Computed values

We ran DFT-r2SCAN on Al2La10N5 in No. 123 and found that its conventional cell volume (17 atoms) is 414.5 Å³.